r2SCAN+D3 gives As2K3S8Sm (C2/c, monoclinic) an a-axis lattice constant of 10.348 Å, a lattice constant b of 18.595 Å, a unit-cell parameter c of 8.740 Å and a β of 116.44 degrees.

r²SCAN predicts that KPrP$_4$O$_{12}$ (#15) has a second-order elastic constant C$_{46}$ of 7.9 GPa.

r²SCAN predicts that CrRuZn (#107) has a Cr-3d N(E$_F$) per eV per Cr atom of 0.49, a Ru-4d N(E$_F$) per eV per Ru atom of 0.41 and a Zn-3d N(E$_F$) per eV per Zn atom of 0.007.

r2SCAN+rVV10 with HSE06 band edges predicts that a thallium(III) fluoride (101) [Pnma]/strontium oxide (100) [Fm$\bar{3}$m] junction has a valence band discontinuity ΔE$_v$ (positive if higher in the film) of -3.36 eV and a conduction band discontinuity ΔE$_c$ (positive if higher in the film) of -4.89 eV.